Compound	Space group	Method	Lowest frequency by r2SCAN among the optical phonons at the zone's centre and the waves that double the cell [cm⁻¹]
CaAg2O4	I4_1/a	r2SCAN meta-GGA	84